Calculations on indium (In) (Fm-3m, no. 225) with LDA yield a cell volume V (4 atoms) of 97.69 Å³.
With GGA-PBE, we obtain for GeCSi6 (R3, no. 146) a cell volume V (hexagonal axes) of 385.2 Å³ and a number of formula units Z of 3.
Calculations on ordered Si0.375Ge0.625 (Cm, no. 8) with r²SCAN yield a cell volume V (16 atoms) of 360.8 Å³.
Calculations on Rh9Mo (P-6m2, no. 187) with PET-OMat-S (machine-learned potential) yield a cell volume V (10 atoms) of 142.4 Å³.
With SevenNet-0+D3(BJ) (machine-learned potential), we obtain for AgF2H (R-3m, no. 166) a cell volume V (hexagonal axes) of 168.2 Å³, a number of atoms in the cell of 12 and a volume per atom of 14.01 Å³.
With r²SCAN, we obtain for RhNi2Mo (Pmm2, no. 25) a cell volume V (Z = 2) of 100.0 Å³.
With r2SCAN+rVV10, we obtain for CdSe2O5 (C2/c, no. 15) a cell volume V of 469.4 Å³ and a number of formula units Z of 4.
Calculations on PbSnCd2PAs3 (P1, no. 1) with HSE yield a cell volume V (8 atoms) of 226.6 Å³.
Calculations on NdRhGe3 (I4mm) with r²SCAN yield a cell volume V of 194.3 Å³ and a number of atoms in the cell of 10.
Calculations on GeSb2S4 (I-4m2, no. 119) with GGA-PBEsol yield a cell volume V (Z = 2) of 314.1 Å³.
Calculations on Ni4CuPt3 (Pmm2, no. 25) with HSE (remark: doubtful) yield a cell volume V of 105.5 Å³ and a number of atoms in the cell of 8.
With GGA-PBEsol, we obtain for face-centered cubic lead a cell volume V of 120.4 Å³, a number of atoms in the cell of 4 and a volume per atom of 30.09 Å³.
Calculations on K4PdPtH4 (Cmmm) with GGA-PBEsol yield a cell volume V (Z = 2) of 399.3 Å³.
Calculations on LaScRh2Te2 (P-4m2) with GGA-PBEsol yield a cell volume V (6 atoms) of 135.1 Å³ and a volume per atom of 22.51 Å³.
Calculations on SrCaIr2In8 (Pmm2) with LDA yield a cell volume V (12 atoms) of 269.1 Å³.
With SevenNet-l3i5 (machine-learned potential), we obtain for Ga2InBP4 (Amm2, no. 38) a cell volume V of 312.6 Å³, a number of atoms in the cell of 16 and a volume per atom of 19.54 Å³.
With r2SCAN+rVV10, we obtain for AlNaTe2 (Pna2_1, no. 33) a cell volume V of 505.0 Å³ and a number of atoms in the cell of 16.
Calculations on PbSiC (P-3m1, no. 164) with HSE yield a cell volume V (Z = 2) of 128.7 Å³ and a volume per atom of 21.45 Å³.
With LDA, we obtain for NbW2Ta2 (I4mm, no. 107) a cell volume V (10 atoms) of 163.7 Å³.
With r²SCAN, we obtain for Nb6Ta5Ti (Immm, no. 71) a cell volume V of 431.0 Å³ and a number of atoms in the cell of 24.
With SevenNet-l3i5 (machine-learned potential), we obtain for TiLa3O6 (P3m1, no. 156) a cell volume V of 149.4 Å³ and a number of atoms in the cell of 10.
Calculations on Zn4Li10O9 (P4_2/nmc, no. 137) with PBE0 yield a cell volume V of 433.8 Å³, a number of atoms in the cell of 46 and a volume per atom of 9.430 Å³.
With r²SCAN, we obtain for Zr4TaWTc4C5 (P4mm) a cell volume V (30 atoms) of 400.2 Å³.
With r²SCAN, we obtain for WAl (P4/nmm) a cell volume V of 183.2 Å³ and a number of atoms in the cell of 12.